DFT results

* amorphous (Al2O3)0.6(SiO2)0.4: r²SCAN+rVV10 (remark: a learned potential made the glass; this method failed its lab check; its conductivities tend to be low) κAF at 600 K 1.64 W/(m·K)
* amorphous (Ga2O3)0.538(GeO2)0.462: r²SCAN+rVV10 (remark: a learned potential made the glass) mean Born effective charge (BEC) on gallium atoms 2.98 e, mean Born effective charge (BEC) on germanium atoms 3.46 e, mean Born effective charge (BEC) on oxygen atoms -1.89 e
* Cs3AuCl2 [I4/mmm]: PBEsol+D3 minimum optical phonon frequency ω_min at the Γ point (imaginary modes negative) 21.18 1/cm
* KHg2VBr8 [P-1]: r²SCAN+rVV10 nearest-neighbour V–Br distance 2.48 Å, nearest-neighbour Hg–Br distance 2.55 Å, nearest-neighbour K–Br distance 3.17 Å